First-principles data

Tl4MoF7 (C2/m); r²SCAN+U; E_f -2.2 eV per atom
CuInGeTe3Se (P1); PBEsol; E_f -0.2 eV per atom
CsTbTe4 (P4/nbm); r²SCAN+rVV10; E_f -1.1 eV per atom
Pb5S2SeTe2 (R-3m); r2SCAN; E_f -0.6 eV per atom
Sc3RuCoAl2Ga2 (Pm); MACE-MPA-0 (machine-learned potential); E_f -0.6 eV per atom
Mg2WPd9 (P4/mmm); r2SCAN; E_f -0.3 eV per atom
ZrPtSi (Pnma); r2SCAN; E_f -1.2 eV per atom
AgHg2BTe4 (I-4); PBEsol; E_f 0.0 eV per atom